r2SCAN+SOC run on Zr₂PtSi₂ (Immm, orthorhombic) finished: conventional cell volume = 168.9 Å³, number of formula units Z = 2, volume per atom = 16.89 Å³
GGA-PBE run on Heusler Ni₂NbGa (Fm3̄m, cubic) finished: unit cell volume (Z = 4) = 215.0 Å³